monoclinic K2NaBP2 [C2/m]; r2SCAN+rVV10; bulk-to-shear modulus ratio: 2.32; longitudinal elastic wave velocity (vl): 4.48 km s⁻¹; transverse wave speed cT: 2.34 km s⁻¹; Debye sound velocity vD: 2.62 km s⁻¹; θ_Debye: 262 K; minimum lattice thermal conductivity: 0.57 W m⁻¹ K⁻¹
tetragonal Co4Rh [I4/m]; r²SCAN (remark: metallic, and in good metals electrons carry most of the heat); bulk-to-shear modulus ratio: 2.17; longitudinal elastic wave velocity (vl): 5.93 km s⁻¹; transverse wave speed cT: 3.16 km s⁻¹; Debye sound velocity vD: 3.54 km s⁻¹; θ_Debye: 464 K; minimum lattice thermal conductivity: 1.3 W m⁻¹ K⁻¹
orthorhombic Ca4Zn3Si [Pmm2]; r²SCAN (remark: metallic, and in good metals electrons carry most of the heat); bulk-to-shear modulus ratio: 1.66; longitudinal elastic wave velocity (vl): 4.77 km s⁻¹; transverse wave speed cT: 2.75 km s⁻¹; Debye sound velocity vD: 3.06 km s⁻¹; θ_Debye: 308 K; minimum lattice thermal conductivity: 0.66 W m⁻¹ K⁻¹
tetragonal Sc2Fe3Si5 [P4/mnc]; r²SCAN (remark: metallic, and in good metals electrons carry most of the heat); bulk-to-shear modulus ratio: 1.40; longitudinal elastic wave velocity (vl): 7.91 km s⁻¹; transverse wave speed cT: 4.79 km s⁻¹; Debye sound velocity vD: 5.29 km s⁻¹; θ_Debye: 664 K; minimum lattice thermal conductivity: 1.7 W m⁻¹ K⁻¹
rhombohedral MnIn2SnO6 [R3]; r2SCAN+U; bulk-to-shear modulus ratio: 2.59; longitudinal elastic wave velocity (vl): 6.16 km s⁻¹; transverse wave speed cT: 3.11 km s⁻¹; Debye sound velocity vD: 3.49 km s⁻¹; θ_Debye: 448 K; minimum lattice thermal conductivity: 1.3 W m⁻¹ K⁻¹
K2NiF4-type Cs2AgF4 [I4/mmm]; r²SCAN; bulk-to-shear modulus ratio: 2.90; longitudinal elastic wave velocity (vl): 3.18 km s⁻¹; transverse wave speed cT: 1.55 km s⁻¹; Debye sound velocity vD: 1.74 km s⁻¹; θ_Debye: 188 K; minimum lattice thermal conductivity: 0.46 W m⁻¹ K⁻¹
monoclinic Pt5P2 [C2/c]; r²SCAN (remark: metallic, and in good metals electrons carry most of the heat); bulk-to-shear modulus ratio: 3.33; longitudinal elastic wave velocity (vl): 4.36 km s⁻¹; transverse wave speed cT: 2.02 km s⁻¹; Debye sound velocity vD: 2.27 km s⁻¹; θ_Debye: 272 K; minimum lattice thermal conductivity: 0.75 W m⁻¹ K⁻¹
orthorhombic Ti5CoPd4 [Pmm2]; r²SCAN (remark: metallic, and in good metals electrons carry most of the heat); bulk-to-shear modulus ratio: 3.03; longitudinal elastic wave velocity (vl): 5.34 km s⁻¹; transverse wave speed cT: 2.56 km s⁻¹; Debye sound velocity vD: 2.88 km s⁻¹; θ_Debye: 346 K; minimum lattice thermal conductivity: 0.95 W m⁻¹ K⁻¹
2H epsilon-GaSe; r2SCAN+rVV10; bulk-to-shear modulus ratio: 1.62; longitudinal elastic wave velocity (vl): 3.40 km s⁻¹; transverse wave speed cT: 1.98 km s⁻¹; Debye sound velocity vD: 2.19 km s⁻¹; θ_Debye: 225 K; minimum lattice thermal conductivity: 0.48 W m⁻¹ K⁻¹; vs measured: GaSe (hexagonal, P63/mmc): Debye temperature 190 K (0 K)
hexagonal La3HfBi5 [P63/mcm]; r2SCAN+rVV10 (remark: metallic, and in good metals electrons carry most of the heat); bulk-to-shear modulus ratio: 1.85; longitudinal elastic wave velocity (vl): 3.22 km s⁻¹; transverse wave speed cT: 1.80 km s⁻¹; Debye sound velocity vD: 2.01 km s⁻¹; θ_Debye: 192 K; minimum lattice thermal conductivity: 0.39 W m⁻¹ K⁻¹
monoclinic La6P3SeS2 [C2/m]; r2SCAN+rVV10 (remark: metallic, and in good metals electrons carry most of the heat); bulk-to-shear modulus ratio: 1.75; longitudinal elastic wave velocity (vl): 5.07 km s⁻¹; transverse wave speed cT: 2.89 km s⁻¹; Debye sound velocity vD: 3.21 km s⁻¹; θ_Debye: 319 K; minimum lattice thermal conductivity: 0.67 W m⁻¹ K⁻¹
tetragonal La2MgSn [P4/mmm]; r²SCAN (remark: metallic, and in good metals electrons carry most of the heat); bulk-to-shear modulus ratio: 1.88; longitudinal elastic wave velocity (vl): 3.69 km s⁻¹; transverse wave speed cT: 2.06 km s⁻¹; Debye sound velocity vD: 2.29 km s⁻¹; θ_Debye: 218 K; minimum lattice thermal conductivity: 0.44 W m⁻¹ K⁻¹